| Crystal | Space group | System | Method | Remark | Result | expt. |
|---|---|---|---|---|---|---|
| SrMg6Ag6 | Immm | - | DFT (r2SCAN) | - | unscreened plasma energy of free electrons 5.49 eV; least unscreened plasma energy over polarisations 5.22 eV; lowest plasmon 9.27 eV; plasmonic quality −ε1/ε2 at 633 nm 3.1; sunlight absorbed by an opaque piece 15 %; daylight through a 10 nm film 44 % | - |
| YMg4Ga2 | Cmmm, No. 65 | - | DFT (r2SCAN) | - | resistivity times mean free path along worst axis 16.3 ×10⁻¹⁶ Ω m² | - |
| AgPF6 | R-3m | - | r2SCAN+rVV10 shifted to the HSE06 gap | - | refractive index at 589 nm (across c) 1.49; refractive index at 589 nm (along c) 1.50 | - |
| 6H-ZnS | P63mc | -1.5% uniaxial strain along [11-20] | MGGAC | doubtful: the result may owe much to the strain of another method's geometry | theoretical band gap 3.23 eV | unstrained ZnS (6H, P63mc): band gap 3.84 eV |
| Ga on Cd2SeTe(110) | - | - | DFT (r2SCAN) | - | interface energy 0.518 J/m² | - |
| SnSe2 | R-3m, No. 166 | absolute temperature 600 K | r2SCAN+rVV10 | - | lattice thermal conductivity within one 100 nm grain (a) 3.8 W/(m K); lattice thermal conductivity within one 100 nm grain (b) 3.8 W/(m K); lattice thermal conductivity within one 100 nm grain (c) 0.46 W/(m K) | - |
| Sr3GeSe4 | Pmm2 | - | hybrid DFT (HSE06) | - | electronic permittivity 6.42; refractive index 2.53; birefringence 0.280; reflectance below the gap 0.188; electronic polarisability 35.7 Å³ per formula unit | - |
| melt-quenched amorphous La2Si2O7 | - | cerium dopant on a lanthanum site, site-to-site average | DFT (r2SCAN) | the same calculation in HSE06 failed its lab check; a learned potential made the glass | transition level above valence band (+1/0) 1.84 eV; transition level above valence band (0/-1) 4.29 eV | - |
| MgLa2 | I4/mmm, No. 139 | yttrium dopant on a lanthanum site, 1 in every 18 substituted | DFT (r2SCAN) | - | lattice constant a 4.005 Å; lattice constant c 12.39 Å; mean distance from the doped site to its 14 nearest neighbours 3.734 Å; change in volume per atom -0.639 % | - |
| KGdZnSe3 | Cmcm, No. 63 | - | r2SCAN+rVV10 | - | band centre from the valence band top (filled shells, Zn 3d) -6.42 eV; electrons per atom (filled shells, Se 4p) 4.9; band centre from the valence band top (filled shells, Se 4p) -1.74 eV | - |
| Sc3RuC4 | Immm, No. 71 | - | DFT (PBEsol) | - | net moment 0.00 μB per atom | - |
| TlCrP2O7 | P21/c | at 600 K | r2SCAN+U | - | lattice thermal conductivity 1.1 W/(m K); isotopically pure lattice thermal conductivity 1.1 W/(m K); lattice thermal conductivity in 100 nm grains 1.1 W/(m K); lattice thermal diffusivity 0.41 mm²/s; isochoric heat capacity 2.68 MJ/(m³ K); heat capacity weighted anharmonic linewidth percent of frequency 6.2 | - |
| CaLaAuSi3 | Fmmm, No. 69 | - | DFT (r2SCAN) | - | mean interband ε2 from 800 to 2500 nm 16 | - |
| Cu2CdSiS4 | I-42m, No. 121 | - | r2SCAN + spin-orbit coupling | - | undoped carriers of each sign (900 K) 1.5e+16 per cm³ | - |
| La4Ni2Pd5 | P2/m, No. 10 | - | DFT (r2SCAN) | - | interband ε2 (0.5 eV) 53; interband ε2 (0.75 eV) 33; interband ε2 (1 eV) 26; interband ε2 (1.25 eV) 23; interband ε2 (1.5 eV) 19; interband ε2 (2 eV) 17 | - |
| Y3Si2 | Cmmm, No. 65 | - | DFT (r2SCAN) | - | density 4.36 g/cm³; energy above competing phases 137 meV/atom; cohesive energy 5.01 eV/atom; states at Fermi level 0.58 per eV per atom | - |
| Ba2InGa2As4 | C2/m, No. 12 | - | r2SCAN+rVV10 | - | permittivity at 633 nm (ε1) 13; permittivity at 633 nm (ε2) 7.1 | - |
| NiRh6Ir2 | P-1 | - | DFT (r2SCAN) | - | elastic constant (C24) 1.4 GPa; elastic constant (C25) -14.9 GPa; elastic constant (C26) -2.0 GPa; elastic constant (C34) -0.3 GPa; elastic constant (C35) -3.2 GPa; elastic constant (C36) -0.7 GPa | - |
| RbTaOI2Br2 | C2, No. 5 | - | HSE06+D3(BJ) | doubtful | hole mass (harmonic mean over directions) 0.703 m_e | - |
| Sr2Ag2SeSF2 | P4mm, No. 99 | - | DFT (r2SCAN) | - | mean electron mass 0.36 electron masses | - |
| ScBiO4 | P2/c | - | DFT (r2SCAN) | - | lowest optical phonon at the zone centre (negative if imaginary) 116.7 cm⁻¹; mean lattice thermal conductivity at 300 K 11.56 W/(m K); mean lattice thermal conductivity at 300 K with a single isotope of each element 11.57 W/(m K) | - |
| PbMgSe2 | R3m, No. 160 | - | rVV10 | - | mean electron mass 0.33 electron masses | - |
| Rb3PuO4 | P2/c, No. 13 | - | DFT (r2SCAN) | - | distance to the next valence band of its spin 0.05 eV | - |
| CuAu-I-type MnIr | - | - | DFT (r2SCAN) | - | energy of formation -0.47 eV per atom | - |